Computed values

BiAu3Sr4 in I4/mmm, #139 was studied in r²SCAN, where its atomic volume equals 30 A^3/atom.

Within HSE, Al2In2NP3 in C2, #5 is found to have an atomic volume of 20 A^3/atom.

Within r2SCAN+rVV10, MgCaBaP2 in Cmc2_1, #36 is found to have an atomic volume of 26 A^3/atom.

TiAl in Pnma was studied in r²SCAN, where its atomic volume equals 16 A^3/atom.

MgIn6Sn2 in P-3m1 was studied in r²SCAN, where its atomic volume equals 26 A^3/atom.

Within r2SCAN+rVV10, Zn2BaO3 in Cmc2_1, #36 is found to have an atomic volume of 15 A^3/atom.

Within GGA-PBEsol, ZrTi2GeN in Cmcm is found to have an atomic volume of 14 A^3/atom.

Within r²SCAN, InAuSTe in Cc, #9 (remark: doubtful: two programs disagree under PBEsol) is found to have an atomic volume of 30 A^3/atom.

Within r²SCAN, BiScBa2O6 in R-3, #148 (under biaxial strain of -1% in the (0001) plane) (remark: doubtful) is found to have an atomic volume of 15 A^3/atom.

Within r2SCAN+U, MoBaF6 in P-1, #2 is found to have an atomic volume of 15 A^3/atom.

Within r²SCAN, RuY4S3 in Pm-3m, #221 is found to have an atomic volume of 22 A^3/atom.

W2CaBaO8 in I-4m2, #119 was studied in GGA-PBEsol, where its atomic volume equals 17 A^3/atom.

Within r2SCAN+rVV10, La2NBr in R-3m, #166 is found to have an atomic volume of 23 A^3/atom.

Zn4CdSe4Te in R3m, #160 (at 1.5 GPa) was studied in r2SCANh+SOC, where its atomic volume equals 24 A^3/atom.

Ge2SSeTe2 in P3m1, #156 was studied in rVV10, where its atomic volume equals 26 A^3/atom.

Within r²SCAN, GaCu2Pd4Sr in R-3m, #166 is found to have an atomic volume of 17 A^3/atom.